Simulation summary

compound & symmetry & theory & result \\
\hline
C$_{16}$H$_{10}$N$_4$O$_8$Zn$_2$ & P2$_1$/c & r²SCAN+rVV10 & cell volume (Z = 2) 858.4 Å³ \\
Sn$_3$Ge & P$\bar{4}$m2 & MACE-MPA-0 (machine-learned potential) & cell volume 129.3 Å³; number of formula units Z 1 \\
Ti2MoAu & Fm-3m & LDA & cell volume 245.4 Å³; number of formula units Z 4; volume per atom 15.34 Å³ \\
Mo$_4$IrPt$_2$Ni & Amm2 & MACE-MPA-0 (machine-learned potential) & cell volume (16 atoms) 234.9 Å³ \\